compound  space group  theory  result
TiSn3S4TeSe3  Cm, #8  DFT (PBEsol)  unit cell volume (24 atoms) 590.0 Å³; volume per atom 24.58 Å³
K2ZnPt2O6  C2/m, #12  r2SCAN meta-GGA  unit cell volume 304.7 Å³; number of formula units Z 2
Rh2TiSn  I4/mmm, #139  r2SCAN meta-GGA  unit cell volume 124.1 Å³; number of formula units Z 2; volume per atom 15.51 Å³
Hf2FeRh2Sn2  P-4m2, #115  DFT-LDA  unit cell volume (7 atoms) 120.8 Å³
SmHfSi  I4/mmm, #139  DFT (PBEsol)  unit cell volume 272.6 Å³; number of atoms in the cell 12
Li2CsAsI6  R-3  PBE0  unit cell volume (hexagonal axes, Z = 3) 1281 Å³
hcp Zn  P6_3/mmc, #194  DFT (PBE)  unit cell volume 29.96 Å³; number of atoms in the cell 2; volume per atom 14.98 Å³
Mn4CoGa3  Im-3m  r2SCAN meta-GGA  unit cell volume 221.1 Å³; number of formula units Z 2; volume per atom 13.82 Å³
YAgGa2Al  F222, #22  vdW-DF3-opt2  unit cell volume 376.4 Å³; number of formula units Z 4
HfPdCu  P4/mmm, #123  DFT (PBEsol)  unit cell volume 93.49 Å³; number of atoms in the cell 6; volume per atom 15.58 Å³
PbZn3Ni36O40  P-1, #2  HSE06 hybrid DFT  unit cell volume (80 atoms) 748.0 Å³
YMgRu  P-62m, #189  r2SCAN meta-GGA  unit cell volume 182.4 Å³; number of formula units Z 3